crystal	symmetry	theory	effective mass of electrons along the crystallographic a axis [m0]	electron m* (∥ b) [m0]	effective electron mass along c* [m0]
Li₃CeU₂Se₆	C2/m	DFT (r2SCAN)	0.32	0.32	0.73